cubic bismuth pyrostannate by revTPSS => median optical transition energy E_med 6.041 eV
CsSrBi (P4/nmm), at 2 GPa by mBJ => median optical transition energy E_med 3.869 eV
rhombohedral CoRh3As4S4 (R3, rhombohedral) by DSH => median optical transition energy E_med 4.049 eV
trigonal InAl5As4P2 (P3m1, trigonal), at 2 gigapascals by DFT-PBEsol => median optical transition energy E_med 4.330 eV
monoclinic AuAgS4 (P2/c, monoclinic) by DFT-PBEsol (remark: doubtful: it relaxed to a cell whose proportions differ from the given one's by over 8%) => median optical transition energy E_med 1.851 eV
trigonal ScInCr2O8 (P-3m1, trigonal) by r2SCANh => median optical transition energy E_med 6.417 eV
monoclinic Be2Si2NAs3 (C2, monoclinic) by hybrid DFT (HSE06) => median optical transition energy E_med 5.612 eV